Task: estimate the DFT-r2SCAN result for Ag4 Ca1 In2 [R$\bar{3}$m].
Answer: first-neighbor distance r(Ag–In) 2.81 angstrom and first-neighbor distance r(Ca–Ag) 3.24 angstrom

Task: estimate the DFT-r2SCAN result for CaMgO2 [Pmmn].
Answer: first-neighbor distance r(Mg–O) 2.10 angstrom and first-neighbor distance r(Ca–O) 2.30 angstrom

Task: estimate the DFT-r2SCAN result for Au1 Cu4 Pd1 [P2$_1$/m].
Answer: nearest-neighbour Cu–Cu distance 2.42 angstrom, first-neighbor distance r(Pd–Cu) 2.55 angstrom and first-neighbor distance r(Cu–Au) 2.57 angstrom

Q: What does r2SCAN+U give for Sr5Ca3Mn7TiO24 [Cm]?
A: The first-neighbor distance r(Mn–O) is 1.86 angstrom, the first-neighbor distance r(Ti–O) is 1.91 angstrom, the first-neighbor distance r(Ca–O) is 2.39 angstrom and the first-neighbor distance r(Sr–O) is 2.47 angstrom.

Task: estimate the r2SCAN+rVV10 result for Br2 Ce1 S2 [C2/m].
Answer: nearest-neighbour S–S distance 2.04 angstrom, first-neighbor distance r(Ce–S) 2.79 angstrom and first-neighbor distance r(Ce–Br) 2.87 angstrom

Task: estimate the r2SCAN+rVV10 result for C$_{10}$H$_{12}$AgF$_4$N$_2$NbO$_3$ [Cmme].
Answer: first-neighbor distance r(Nb–F) 1.93 angstrom and first-neighbor distance r(Ag–N) 2.12 angstrom

Q: What does DFT-r2SCAN give for Ag1 Cs2 Cu1 F6 [I4/mmm]?
A: The first-neighbor distance r(Cu–F) is 1.94 angstrom, the first-neighbor distance r(Ag–F) is 2.38 angstrom and the first-neighbor distance r(Cs–F) is 3.07 angstrom.

Task: estimate the DFT-r2SCAN result for Ru1 V5 W4 [P4/mmm].
Answer: first-neighbor distance r(V–Ru) 2.63 angstrom and first-neighbor distance r(V–W) 2.64 angstrom

Q: What does DFT-r2SCAN give for Al2 La3 Pt4 [C2/m]?
A: The first-neighbor distance r(Pt–Al) is 2.54 angstrom and the first-neighbor distance r(La–Pt) is 2.97 angstrom.

Q: What does r2SCAN+U+rVV10 give for Cl4 Ga1 I1 Mn1 [C2/m]?
A: The first-neighbor distance r(Ga–Cl) is 2.12 angstrom, the first-neighbor distance r(Mn–Cl) is 2.48 angstrom and the first-neighbor distance r(Mn–I) is 2.71 angstrom.

Q: What does r2SCAN+rVV10 give for Al1 Sr2 Te4 [P2$_1$/m]?
A: The first-neighbor distance r(Al–Te) is 2.56 angstrom and the first-neighbor distance r(Sr–Te) is 3.35 angstrom.

Task: estimate the DFT-r2SCAN result for Si4 Ta2 V3 [P2$_1$/c].
Answer: nearest-neighbour Si–Si distance 2.36 angstrom, first-neighbor distance r(V–Si) 2.38 angstrom and first-neighbor distance r(Ta–Si) 2.61 angstrom

Task: estimate the DFT-r2SCAN result for Ag1 Pd2 Sn8 [C2/m].
Answer: first-neighbor distance r(Pd–Sn) 2.71 angstrom and first-neighbor distance r(Ag–Sn) 2.83 angstrom

Q: What does DFT-r2SCAN give for BaVN3 [P21/m]?
A: The nearest-neighbour N–N distance is 1.32 angstrom, the first-neighbor distance r(V–N) is 1.75 angstrom and the first-neighbor distance r(Ba–N) is 2.76 angstrom.

Task: estimate the DFT-r2SCAN result for Al2 Ge1 Sn1 Sr3 [Imm2].
Answer: nearest-neighbour Al–Al distance 2.54 angstrom, first-neighbor distance r(Al–Ge) 2.60 angstrom, first-neighbor distance r(Al–Sn) 2.69 angstrom, first-neighbor distance r(Sr–Al) 3.32 angstrom and first-neighbor distance r(Sr–Sn) 3.41 angstrom

Task: estimate the DFT-r2SCAN result for Ca3 Li2 O6 Pu1 [C2/m].
Answer: first-neighbor distance r(Pu–O) 2.23 angstrom, first-neighbor distance r(Ca–O) 2.32 angstrom and first-neighbor distance r(Li–O) 2.34 angstrom